{"formula": "α-BeCl2", "sg": "Ibam", "xc": "PET-OMat-S+D3(BJ) (machine-learned potential)", "unit cell volume (Z = 4) [Å³]": 262.5}
{"formula": "BaAgCuSiS4", "sg": "I-4", "xc": "HSE06", "unit cell volume (16 atoms) [Å³]": 353.1, "volume per atom [Å³]": 22.07}
{"formula": "SiC", "sg": "R3m", "xc": "PBEsol", "unit-cell volume (hexagonal axes) [Å³]": 255.3, "number of atoms in the cell": 24, "volume per atom [Å³]": 10.64}
{"formula": "tetragonal AlSiGeTaO8", "sg": "No. 119", "xc": "SevenNet-0 (machine-learned potential)", "conventional cell volume (Z = 2) [Å³]": 248.2}
{"formula": "monoclinic CsKMgCl4", "sg": "No. 11", "xc": "r2SCAN+rVV10", "unit-cell volume (14 atoms) [Å³]": 426.6, "volume per atom [Å³]": 30.47}
{"formula": "orthorhombic CaOsSi2", "sg": "No. 63", "xc": "r²SCAN", "unit cell volume [Å³]": 297.8, "number of formula units Z": 4}
{"formula": "orthorhombic LuSeCl", "sg": "No. 59", "xc": "r2SCAN+rVV10", "unit cell volume [Å³]": 161.8, "number of formula units Z": 2, "volume per atom [Å³]": 26.97}
{"formula": "Ba3Mn2RuO9", "sg": "C2/m", "xc": "r2SCAN+U", "conventional cell volume (30 atoms) [Å³]": 407.1}
{"formula": "trigonal CoCu2Ni", "sg": "No. 156", "xc": "PET-OMat-S (machine-learned potential)", "volume of the unit cell [Å³]": 45.21, "number of formula units Z": 1, "volume per atom [Å³]": 11.30}
{"formula": "rhombohedral PbZnS2", "sg": "No. 160", "xc": "vdW-DF-cx", "unit cell volume (hexagonal axes, Z = 3) [Å³]": 316.0, "volume per atom [Å³]": 26.33}
{"formula": "Ba2NiB2O6", "sg": "C2/m", "xc": "r²SCAN", "cell volume (22 atoms) [Å³]": 271.2}
{"formula": "trigonal Mo2S3Se", "sg": "No. 156", "xc": "PBE+D3(BJ)", "cell volume [Å³]": 107.0, "number of atoms in the cell": 6, "volume per atom [Å³]": 17.84}
{"formula": "molybdomenite (PbSeO3)", "xc": "optB86b-vdW", "cell volume V [Å³]": 158.9, "number of atoms in the cell": 10}
{"formula": "hexagonal B2NAs", "sg": "No. 187", "xc": "r2SCAN+rVV10", "unit-cell volume [Å³]": 54.09, "number of atoms in the cell": 4}
{"formula": "RhCu2Al", "sg": "F-43m", "xc": "MS-PBEl", "unit cell volume [Å³]": 201.5, "number of atoms in the cell": 16}
{"formula": "trigonal ScInN2", "sg": "No. 164", "xc": "PBEsol", "unit cell volume [Å³]": 141.7, "number of atoms in the cell": 12, "volume per atom [Å³]": 11.81}
{"formula": "ZrAsF", "sg": "Pnma", "xc": "r2SCAN+rVV10", "cell volume [Å³]": 193.7, "number of formula units Z": 4}
{"formula": "tetragonal Ga2S3", "sg": "No. 109", "xc": "PBEsol", "cell volume V (20 atoms) [Å³]": 480.3}
{"formula": "tetragonal In8As7Sb", "sg": "No. 121", "xc": "SOGGA", "unit cell volume [Å³]": 917.7, "number of atoms in the cell": 32}
{"formula": "hexagonal Al2O3", "sg": "No. 194", "xc": "BLYP", "volume of the conventional unit cell (10 atoms) [Å³]": 96.28}
{"formula": "Cu3PS4", "sg": "I-42m", "xc": "MS0", "unit cell volume (Z = 2) [Å³]": 274.0}
{"formula": "trigonal TaTi2Se4Te2", "sg": "No. 156", "xc": "rev-vdW-DF2", "conventional cell volume (Z = 1) [Å³]": 217.4}
{"formula": "cubic FrCl", "sg": "No. 225", "xc": "r2SCAN+rVV10", "unit-cell volume [Å³]": 353.3, "number of formula units Z": 4}
{"formula": "HfGeSi2O8", "sg": "Pmmm", "xc": "PBEsol", "unit cell volume (12 atoms) [Å³]": 115.6, "volume per atom [Å³]": 9.635}